DFT results

Formula; Symmetry; System; Functional; Remark; Result
V2CoPt3; #65; -; r2SCAN; -; "stiffness matrix element C11 313 GPa; stiffness matrix element C12 189 GPa; stiffness matrix element C13 147 GPa; stiffness matrix element C22 293 GPa; stiffness matrix element C23 149 GPa; stiffness matrix element C33 361 GPa"
Pb2H2O2ClBr; #156; -; HSE06; -; calculated bandgap energy 4.00 eV
CsHoCdTe3; Cmcm; Mn on Ho's site; r2SCAN+rVV10 with HSE06 band edges; 4f levels left out; "(0/-) thermodynamic transition level above the valence band edge 0.58 eV; (0/-) thermodynamic transition level below the conduction band edge 1.61 eV"
P2_13 cobalt monosilicide (110)/P6_3/m Ti3Se4(10-10); -; -; r2SCAN+rVV10; -; shortest interatomic distance across the interface 2.29 Å
NiPt4; #12; -; HSE06; -; calculated bandgap energy 0.00 eV
Mg4Sb2O9; P-3c1; -; r2SCAN; -; "E above hull 0.0 meV per atom; atomization energy per atom 4.87 eV per atom; crystallographic density Dx 4.98 g/cm^3; ΔHf (incl. SOC) -2.370 eV per atom"
La4Co2Sn5; #12; (20-1) surface plane, a half layer of Sn termination above La; r2SCAN; -; surface energy σ 0.82 J m-2
CrNi3; Pmmm; -; MEAM (force field); -; lowest zone-center optical phonon frequency (negative if imaginary) 136.3 cm-1
CuBSe2; #33; F on the Se site, 4a site at (0.11, 0.14, 0.61); r2SCAN with HSE06 band edges; -; "zero-phonon line for hole capture in charge state 0 1.38 eV; lattice reorganization energy λ (h⁺ capture, initial q = 0) 0.36 eV; mean phonon energy of the q → q + 1 hole-capture transition with q = 0 41 meV; lower bound to the Huang-Rhys S factor for hole capture at a centre in charge state 0 8.9; classical hole capture barrier from the configuration coordinate diagram (initial charge 0) 0.71 eV; luminescence band maximum for radiative capture of a hole by the defect with charge 0 1.02 eV"
Eu(NO3)3; P21/c; -; r2SCAN+rVV10 shifted to the HSE06 gap; -; "index of refraction along b at a wavelength of 589 nm 1.71; n(589 nm) at 38° from c 1.75; principal refractive index at 589 nm (41° from a) 1.91"
monoclinic Dy2O3; -; -; r2SCAN; -; "αV/3 at 1000 K 9.4 ×10⁻⁶ K⁻¹; αV/3 at 1300 K 9.4 ×10⁻⁶ K⁻¹"
LaCrIrO6; #163; -; r2SCAN+U; -; "average QTAIM atomic volume of La 19.2 Å³; average QTAIM atomic volume of Cr 7.3 Å³; average QTAIM atomic volume of Ir 10.9 Å³; average QTAIM atomic volume of O 13.5 Å³"
CuMnGaSe3; #1; -; PBEsol; -; net spin moment 0.83 Bohr magnetons per atom
Mg2In4Ga; #1; Si on the In site (site 8 of 8), 1/16 substitution; PBEsol; -; near-Fermi-level density of states (DOS, window half-width ≈ 0.4 eV) 0.414 states/eV per atom
rock salt InSe; -; vanadium on the In site, doped with 12.5% vanadium; BEEF-vdW; -; "spin polarization near EF 2.13 %; max. atomic spin moment ms 2.256 μ_B"
RbCuMnCl5; #15; -; r2SCAN+U+rVV10; -; net spin moment 0.50 Bohr magnetons per atom
In8GaSn6; R-3; -; r2SCAN; -; E_f 0.11 eV per atom
Cu2HgGeTe2S2; #42; mobile electrons; HSE06 + SOC; -; "maximum power factor divided by relaxation time at 300 K 2.4 ×10¹⁰ W/(m K² s); maximum power factor divided by relaxation time at 600 K 7.9 ×10¹⁰ W/(m K² s); maximum power factor divided by relaxation time at 900 K 15 ×10¹⁰ W/(m K² s)"
laitakarite (Bi4Se3); #166; -4.5% [1-100] uniaxial strain; rVV10; -; lowest zone-center optical phonon frequency (negative if imaginary) 24.43 cm-1
Hf2AlC; #166; -; WC; -; average volume per atom 16.3 A^3/atom
BaSiTeO6; P312; at 600 K; r2SCAN; -; "a-axis lattice thermal conductivity 5.1 W/(m K); κL,b 5.1 W/(m K); κ_lat (c axis) 2.4 W/(m K)"
Ca3AlP3; #64; -; r2SCAN; -; "u_rms(Ca) along a at 298 K 0.104 Å; r.m.s. amplitude of vibration of calcium parallel to the b axis at 298 K 0.111 Å; √⟨u_c²⟩ of Ca at 298 K 0.100 Å; u_rms(Al) along a at 298 K 0.089 Å; r.m.s. amplitude of vibration of aluminum parallel to the b axis at 298 K 0.087 Å; √⟨u_c²⟩ of Al at 298 K 0.091 Å"
Sc2Pt2Sn; #127; -; r2SCAN; -; "minimum scandium–platinum bond distance d_min 2.74 Å; minimum platinum–tin bond distance d_min 2.96 Å"
Mg2Y3; #123; -; PBEsol; doubtful; index of refraction at 193 nm 0.879